Simulation summary

compound & space group & functional & remark & result \\
\hline
FrNaH$_2$ & #129 & r2SCAN+SOC & - & unit cell volume (8 atoms) 186.9 Å³ \\
GeAl$_2$O$_4$ & #227 & MACE-MPA-0 (machine-learned potential) & - & unit cell volume 627.4 Å³; number of atoms in the cell 56 \\
HgPbMn$_2$Te$_4$ & #12 & r²SCAN & - & unit cell volume (Z = 2) 447.7 Å³; volume per atom 27.98 Å³ \\
BaSrAu$_2$Si$_2$ & #187 & r²SCAN & - & unit cell volume 154.9 Å³; number of formula units Z 1 \\
NbWMoS$_6$ & #156 & r2SCAN+D3(BJ) & - & unit cell volume (9 atoms) 164.2 Å³ \\
BSi$_2$As & #122 & r²SCAN & - & unit cell volume 259.6 Å³; number of formula units Z 4; volume per atom 16.22 Å³ \\
BaTiGe & #129 & GGA-PBE & - & unit cell volume (6 atoms) 194.0 Å³ \\
rubidium tetratitanate (Rb$_2$Ti$_4$O$_9$) & #12 & r²SCAN & - & unit cell volume (Z = 4) 838.2 Å³ \\
tungsten diarsenide (WAs$_2$) & #139 & PET-OMAD-S (machine-learned potential) & - & unit cell volume (Z = 2) 110.1 Å³ \\
RbKBa$_5$Nb$_8$O$_{26}$ & #123 & r²SCAN & - & unit cell volume 644.1 Å³; number of atoms in the cell 41 \\
CsCl-type YTl & Pm-3m & r²SCAN & - & unit cell volume (2 atoms) 54.08 Å³ \\
TaNbCN & P4/mmm & GGA-PBE & - & unit cell volume (Z = 1) 43.92 Å³ \\
HfZr$_3$N$_4$ & #123 & PET-MAD-S 1.6 (machine-learned potential) & - & unit cell volume (8 atoms) 96.26 Å³ \\
Na$_4$YbGe$_2$Se$_6$ & #5 & r²SCAN & - & unit cell volume 651.0 Å³; number of atoms in the cell 26 \\
yttrium indium oxide (YInO$_3$) & #155 & GGA-PBEsol & - & unit cell volume (hexagonal axes) 408.3 Å³; number of atoms in the cell 30; volume per atom 13.61 Å³ \\
double perovskite La2FeCrO6 & R-3 & r2SCAN+U & - & unit cell volume (hexagonal axes, 30 atoms) 359.1 Å³ \\
K$_4$Co$_8$Sn & #12 & GGA-PBE & - & unit cell volume (52 atoms) 1124 Å³ \\
CaLaAgSeTe$_2$ & #63 & HISS+SOC & - & unit cell volume 711.7 Å³; number of atoms in the cell 24; volume per atom 29.66 Å³ \\
Mg$_2$TlGa & #225 & r²SCAN & - & unit cell volume (Z = 4) 341.4 Å³ \\
K3Sc3Te5Se & Cm & GGA-PBEsol & - & unit cell volume (Z = 2) 727.2 Å³; volume per atom 30.30 Å³ \\
LuSc$_3$C$_2$F$_4$ & #8 & r²SCAN & doubtful: it relaxed to a cell whose proportions differ from the given one's by over 8% & unit cell volume (Z = 2) 252.6 Å³ \\
C$_{10}$H$_6$Br$_2$N$_2$O$_4$ & #2 & HSE06+D3 & - & unit cell volume (Z = 1) 305.6 Å³; volume per atom 12.73 Å³ \\
Co$_6$Al$_2$BC & #166 & PET-OMat-S (machine-learned potential) & - & unit cell volume (hexagonal axes) 627.8 Å³; number of atoms in the cell 60 \\
LaY$_3$Mn$_4$Si$_4$ & #99 & GGA-PBE & - & unit cell volume (12 atoms) 229.4 Å³ \\